First-principles data

r2SCAN run on HgK (P-1, no. 2) finished: volume of the conventional unit cell (Z = 4) = 299.3 Å³, volume per atom = 37.41 Å³
r2SCAN+U run on GeMnO5Y (P-1, no. 2) finished: unit cell volume = 189.3 Å³, number of atoms in the cell = 16
rev-vdW-DF2 run on 1T-S2Ta (P-3m1, no. 164) finished: unit cell volume (Z = 1) = 57.45 Å³
r2SCAN run on BaMoS4 (I4_1/a, no. 88) finished: unit-cell volume (Z = 4) = 686.8 Å³
PBE run on Al3As4In2Sb (Cm, no. 8) finished: cell volume = 538.5 Å³, number of formula units Z = 2, volume per atom = 26.92 Å³
r2SCAN run on CuNi6Pt (P4/mmm, no. 123) finished: unit cell volume = 90.44 Å³, number of formula units Z = 1
r2SCAN run on RuSi (F-43m, no. 216) finished: cell volume V = 147.7 Å³, number of formula units Z = 4
PBEsol run on PbSSeSn (R3m, no. 160) finished: unit cell volume (hexagonal axes) = 311.4 Å³, number of atoms in the cell = 12
r2SCAN+U run on MgMnO3 (R3c, no. 161) finished: unit cell volume (hexagonal axes) = 283.8 Å³, number of formula units Z = 6, volume per atom = 9.460 Å³
LDA run on Cd2SSe (P4/nmm, no. 129) finished: unit cell volume = 165.8 Å³, number of formula units Z = 2, volume per atom = 20.72 Å³
PBEsol run on BaHgS2 (Pmc2_1, no. 26) finished: cell volume V (Z = 4) = 433.9 Å³
r2SCAN+rVV10 run on BiGeSbTe4 (R3m, no. 160) finished: conventional cell volume (hexagonal axes, Z = 3) = 669.6 Å³, volume per atom = 31.88 Å³
LAK run on BaP2Pd2 (P4/mmm, no. 123) finished: unit cell volume = 111.1 Å³, number of formula units Z = 1
PBEsol run on KRbSe2O8F2 (P1) finished: unit cell volume = 236.4 Å³, number of formula units Z = 1, volume per atom = 16.89 Å³
PBEsol run on Pt7Sb2Sn (I4/mmm, no. 139) finished: volume of the unit cell (20 atoms) = 357.1 Å³, volume per atom = 17.85 Å³
PBEsol run on B3N4Sc (P-43m, no. 215) finished: cell volume V = 61.77 Å³, number of formula units Z = 1
PBEsol run on FeNiPt10 (P2/m, no. 10) (remark: not the ground state) finished: cell volume (12 atoms) = 176.3 Å³, volume per atom = 14.69 Å³
MACE-MPA-0 (machine-learned potential) run on AgO2Rh (R-3m, no. 166) finished: conventional cell volume (hexagonal axes, Z = 3) = 151.9 Å³
PBEsol run on Al4PtRh3 (Im-3m, no. 229) finished: unit cell volume = 215.0 Å³, number of atoms in the cell = 16
PBEsol run on Ni2P (Fm-3m) finished: volume of the conventional unit cell (12 atoms) = 139.5 Å³, volume per atom = 11.62 Å³
r2SCAN run on Cd2Mg2S3Se (P-4m2, no. 115) finished: unit cell volume = 198.3 Å³, number of formula units Z = 1
r2SCAN run on O15Rh5Sr6 (R32, no. 155) finished: conventional cell volume (hexagonal axes) = 1057 Å³, number of formula units Z = 3, volume per atom = 13.55 Å³
PBEsol run on Cd3MgSSeTe2 (Pm, no. 6) finished: volume of the unit cell = 237.5 Å³, number of formula units Z = 1, volume per atom = 29.69 Å³
LDA run on CaHNa2Sb (P4/mmm, no. 123) finished: cell volume = 101.4 Å³, number of atoms in the cell = 5
PBE+D3(BJ) run on InS (C2/m, no. 12) finished: unit cell volume (Z = 4) = 184.2 Å³
r2SCAN run on La4Ag3Sn (I4/mmm) finished: unit cell volume = 459.4 Å³, number of atoms in the cell = 16
PBEsol run on C2KS2 (I4/mmm, no. 139) finished: volume of the unit cell (20 atoms) = 481.4 Å³, volume per atom = 24.07 Å³
WC run on RhS6Sc3 (R-3, no. 148) finished: unit-cell volume (hexagonal axes) = 572.6 Å³, number of formula units Z = 3, volume per atom = 19.09 Å³
r2SCAN run on Co2In2Zr3 (Cmmm, no. 65) finished: cell volume (Z = 2) = 266.1 Å³
r2SCAN+rVV10 run on ReS3SeW (P3m1, no. 156) finished: unit cell volume = 110.5 Å³, number of formula units Z = 1
PBEsol run on AuNi3 (Pm-3m, no. 221) finished: volume of the conventional unit cell (4 atoms) = 48.18 Å³
HSE06+D3 run on Ga2GeS (I-42d, no. 122) finished: volume of the conventional unit cell = 343.2 Å³, number of atoms in the cell = 16, volume per atom = 21.45 Å³